Simulation summary

Gd4Hf3O12 (R3, rhombohedral) | r²SCAN (remark: the magnetic order is undecided) | total spin moment: 0.00 μB/formula unit
Rb2MnP2O7 (Cm, monoclinic) | r²SCAN+U | total spin moment: 0.00 μB/formula unit
chalcopyrite ZnSnP2 (I-42d) | r²SCAN+rVV10 | total spin moment: 0.00 μB/formula unit
Zr5Ge3 (P63/mcm) | HSE06+D3 | total spin moment: 0.00 μB/formula unit
CuSi2N3 (Imm2, orthorhombic) | r²SCAN | total spin moment: 0.00 μB/formula unit
SrCuZnH (P4/nmm) | r²SCAN | total spin moment: 0.00 μB/formula unit
Nb2Be3B (P-6m2, hexagonal) | r²SCAN | total spin moment: 0.00 μB/formula unit
Hf2AuN (P6_3/mmc, hexagonal) | GGA-PBEsol | total spin moment: 0.00 μB/formula unit
La9ScSn2 (P4/mmm, tetragonal) | r²SCAN | total spin moment: 0.00 μB/formula unit
Cd2Mn3O8 (C2/m, monoclinic) | PBE+U | total spin moment: 9.00 μB/formula unit
yttrium(III) selenide (Y2Se3) (C2/c, monoclinic) | r²SCAN+rVV10 | total spin moment: 0.00 μB/formula unit
Li12O5(O2) (Pmmm, orthorhombic) | r²SCAN | total spin moment: 0.00 μB/formula unit
Co3CuN (Pm-3m, cubic) | revTPSS | total spin moment: 4.44 μB/formula unit
Nb2Co (P-3m1) | r²SCAN (remark: another spin order may be lower) | total spin moment: 1.38 μB/formula unit
WPt6Ni (P4/mmm, tetragonal) | r²SCAN (remark: doubtful; another spin order may be lower) | total spin moment: 1.39 μB/formula unit
GdAlO2 (R-3m) | r²SCAN (remark: the magnetic order is undecided) | total spin moment: 0.00 μB/formula unit
MgCuAs (Pnma) | r²SCAN | total spin moment: 0.00 μB/formula unit
Sr2AgRhO6 (P2_1/c, monoclinic) | r²SCAN | total spin moment: 4.0 μB/formula unit
VNiP (P-62m, hexagonal) | r²SCAN | total spin moment: 0.00 μB/formula unit
FeIr5 (P-62m) | r²SCAN | total spin moment: 0.00 μB/formula unit
Mg4NiS5 (R-3m) | r²SCAN+rVV10 | total spin moment: 2.0 μB/formula unit
HeCoF3 (P-6, hexagonal) | r²SCAN+U | total spin moment: 0.00 μB/formula unit
germanium carbide (GeC) (Pmma, orthorhombic) | r²SCAN+rVV10 | total spin moment: 0.00 μB/formula unit
SrAgSeF (P4/nmm, tetragonal) | HSE | total spin moment: 0.00 μB/formula unit
ScCo6Si4 (P-6m2, hexagonal) | r²SCAN | total spin moment: 0.26 μB/formula unit
KTmAgO2 (P3, trigonal) | r²SCAN (remark: 4f moments left out) | total spin moment: 0.00 μB/formula unit
Ca2MgPtO6 (C2/m, monoclinic) | r²SCAN | total spin moment: 1.99 μB/formula unit
wurtzite-stannite Li2CdGeS4 | r²SCAN+rVV10 | total spin moment: 0.00 μB/formula unit
Ni7Al16SnO32 (Cm, monoclinic) | r²SCAN+U | total spin moment: 2.00 μB/formula unit
ZrCu2Zn3 (P6/mmm, hexagonal) | r²SCAN | total spin moment: 0.00 μB/formula unit
Mn2Co4SbAs (P4/mmm, tetragonal) | r²SCAN | total spin moment: 12.0 μB/formula unit
Gd5Si3 (P6_3/mcm, hexagonal) | GGA-PBEsol | total spin moment: 37.39 μB/formula unit